r2SCAN meta-GGA predicts that BaPdH3 in P63/mmc, hexagonal has a theoretical density of 5.68 g cm⁻³, a cohesive energy per atom of 3.06 eV atom⁻¹ and a DOS(E_F) of 0.37 per eV per atom. r2SCAN meta-GGA gives K2PtZnO in I4mm, tetragonal a theoretical density of 4.40 g cm⁻³, a formation energy ΔE_cp relative to the most competing phases of 457 meV/atom and a cohesive energy per atom of 2.83 eV atom⁻¹. DFT (PBE) predicts that SrAgP in P63/mmc, hexagonal has a theoretical density of 5.29 g cm⁻³, a formation energy ΔE_cp relative to the most competing phases of -63 meV/atom and a cohesive energy per atom of 3.32 eV atom⁻¹. r2SCAN+rVV10 gives GaGe2As in R3m, rhombohedral a theoretical density of 5.32 g cm⁻³, a formation energy ΔE_cp relative to the most competing phases of 39 meV/atom and a cohesive energy per atom of 3.73 eV atom⁻¹. r2SCAN meta-GGA predicts that Mn2Fe3Al3 in I4/mmm has a theoretical density of 5.84 g cm⁻³, a formation energy ΔE_cp relative to the most competing phases of 55 meV/atom, a cohesive energy per atom of 4.10 eV atom⁻¹ and a DOS(E_F) of 0.49 per eV per atom. HSE06 hybrid DFT gives SrN2 in I4/mmm, tetragonal (non-spin-polarized) a theoretical density of 4.22 g cm⁻³. r2SCAN meta-GGA gives Th3P4-type Th3As4 a theoretical density of 9.37 g cm⁻³, a formation energy ΔE_cp relative to the most competing phases of -115 meV/atom and a cohesive energy per atom of 5.74 eV atom⁻¹. r2SCAN meta-GGA gives HfAuAl in P-6m2, hexagonal a theoretical density of 12.22 g cm⁻³, a cohesive energy per atom of 5.05 eV atom⁻¹ and a DOS(E_F) of 0.24 per eV per atom. r2SCAN meta-GGA predicts that HoPd2Ge2 in I4/mmm, tetragonal has a theoretical density of 9.64 g cm⁻³, a formation energy ΔE_cp relative to the most competing phases of -5 meV/atom and a DOS(E_F) of 0.47 per eV per atom. r2SCAN+D4 gives NbTeBr3 in P2/c a theoretical density of 5.00 g cm⁻³ and a formation energy ΔE_cp relative to the most competing phases of -8 meV/atom. r2SCAN meta-GGA predicts that K2CeF6 in P-3m1, trigonal has a theoretical density of 3.64 g cm⁻³, a formation energy ΔE_cp relative to the most competing phases of 76 meV/atom and a cohesive energy per atom of 4.79 eV atom⁻¹. In experiments on Se (R-3), the density is 4.71 g/cm³ (rhombohedral Se6 (cyclohexaselenium), 293 K, X-ray density, X-ray diffraction). In experiments on Se (P3121), the cohesive energy is 227 kJ/mol, or 2.35 eV per atom (atomisation energy). r2SCAN+rVV10 gives Se in R-3, rhombohedral a theoretical density of 4.82 g cm⁻³, a formation energy ΔE_cp relative to the most competing phases of 25 meV/atom and a cohesive energy per atom of 2.68 eV atom⁻¹. r2SCAN+D4 predicts that NbTeSe in P3m1, trigonal has a theoretical density of 6.69 g cm⁻³, a formation energy ΔE_cp relative to the most competing phases of 50 meV/atom and a DOS(E_F) of 0.72 per eV per atom. r2SCAN meta-GGA gives Cs2RbCeCl6 in Fm-3m, cubic a theoretical density of 2.94 g cm⁻³, a formation energy ΔE_cp relative to the most competing phases of 44 meV/atom and a cohesive energy per atom of 3.82 eV atom⁻¹. r2SCAN meta-GGA gives Cs3SrAlSn3 in Cmc21 a theoretical density of 3.92 g cm⁻³, a formation energy ΔE_cp relative to the most competing phases of 81 meV/atom and a cohesive energy per atom of 2.50 eV atom⁻¹. r2SCAN meta-GGA gives Y2Rh3Si5 in Ibam, orthorhombic a theoretical density of 6.38 g cm⁻³, a formation energy ΔE_cp relative to the most competing phases of -24 meV/atom, a cohesive energy per atom of 5.82 eV atom⁻¹ and a DOS(E_F) of 0.38 per eV per atom. r2SCAN meta-GGA gives Pb2TiReO6 in P-1 a theoretical density of 9.91 g cm⁻³, a formation energy ΔE_cp relative to the most competing phases of 56 meV/atom and a cohesive energy per atom of 5.45 eV atom⁻¹. r2SCAN meta-GGA gives ThMg2 in Fd-3m, cubic a theoretical density of 5.95 g cm⁻³, a formation energy ΔE_cp relative to the most competing phases of 4 meV/atom, a cohesive energy per atom of 3.12 eV atom⁻¹ and a DOS(E_F) of 0.84 per eV per atom. r2SCAN meta-GGA gives La4N2S3 in Pnnm, orthorhombic a theoretical density of 5.25 g cm⁻³, a formation energy ΔE_cp relative to the most competing phases of -50 meV/atom and a cohesive energy per atom of 6.01 eV atom⁻¹. r2SCAN+U+rVV10 predicts that V2O3(OH) in Pm, monoclinic has a theoretical density of 4.40 g cm⁻³ and a formation energy ΔE_cp relative to the most competing phases of 26 meV/atom. Measurements on CuBr (F-43m) find a cohesive energy of 133 kcal/mol (four-coordinate structure). Measurements on CuBr (γ, F-43m) find a density of 5.132 g/cm³ (289 K, pycnometry). r2SCAN+rVV10 predicts that CuBr in Cmcm, orthorhombic has a theoretical density of 5.11 g cm⁻³, a formation energy ΔE_cp relative to the most competing phases of 71 meV/atom and a cohesive energy per atom of 3.09 eV atom⁻¹. r2SCAN meta-GGA gives TlAsTeO6 in P312 a theoretical density of 5.99 g cm⁻³, a formation energy ΔE_cp relative to the most competing phases of -13 meV/atom and a cohesive energy per atom of 3.84 eV atom⁻¹. r2SCAN+rVV10 gives Cs3BSb2 in P21/c a theoretical density of 3.85 g cm⁻³, a formation energy ΔE_cp relative to the most competing phases of 166 meV/atom and a cohesive energy per atom of 2.72 eV atom⁻¹. r2SCAN meta-GGA gives SrMgAsH in P3m1 a theoretical density of 3.83 g cm⁻³, a formation energy ΔE_cp relative to the most competing phases of 25 meV/atom and a cohesive energy per atom of 3.13 eV atom⁻¹. r2SCAN meta-GGA gives La3Ta2N6 in I4/mmm a theoretical density of 8.57 g cm⁻³, a cohesive energy per atom of 6.77 eV atom⁻¹ and a DOS(E_F) of 0.16 per eV per atom. Experimentally, PrN (phase not stated) has a density of 7.49 g/cm³ (theoretical density, cubic). DFT (PBE) gives PrN in P63/mmc, hexagonal a theoretical density of 6.20 g cm⁻³ and a formation energy ΔE_cp relative to the most competing phases of 48 meV/atom. Experiment gives TiS2 (P-3m1) a cohesive energy of 4.94 eV per atom (heats of formation). Experiment gives TiS2 (hexagonal, P-3m1) a density of 3.22 g/cm³. r2SCAN+rVV10 predicts that TiS2 in Ibam, orthorhombic has a theoretical density of 2.29 g cm⁻³, a formation energy ΔE_cp relative to the most competing phases of 303 meV/atom and a cohesive energy per atom of 4.90 eV atom⁻¹. r2SCAN meta-GGA gives SrMg2Hf3N6 in P-3m1, trigonal a theoretical density of 8.58 g cm⁻³, a formation energy ΔE_cp relative to the most competing phases of 34 meV/atom and a cohesive energy per atom of 6.04 eV atom⁻¹. In experiments on unstrained Mg2Si (cubic, Fm-3m), the density is 1.94 g/cm³ (298 K). r2SCAN meta-GGA gives cubic Mg2Si (biaxial ε_∥ = +0.5%, (110) plane) a theoretical density of 1.994 g cm⁻³, an avg. NN distance r_NN of 2.742 Å, a distance from magnesium to the closest atom in its first coordination shell of 2.742 Å, a maximum distance from Mg to its first-shell neighbors of 2.753 Å and an out-of-plane strain ε_⊥ for the (110) orientation of -0.191 %. DFT (PBE) predicts that BaCaGd2O5 in Cmcm, orthorhombic has a theoretical density of 6.50 g cm⁻³, a formation energy ΔE_cp relative to the most competing phases of 27 meV/atom and a cohesive energy per atom of 6.10 eV atom⁻¹. r2SCAN meta-GGA predicts that Mn2Ru in Pnma, orthorhombic has a theoretical density of 8.50 g cm⁻³, a formation energy ΔE_cp relative to the most competing phases of 54 meV/atom, a cohesive energy per atom of 4.34 eV atom⁻¹ and a DOS(E_F) of 0.84 per eV per atom. r2SCAN+rVV10 predicts that Tl2In2SeS3 in P-3m1, trigonal has a theoretical density of 6.90 g cm⁻³, a formation energy ΔE_cp relative to the most competing phases of 11 meV/atom and a cohesive energy per atom of 3.43 eV atom⁻¹.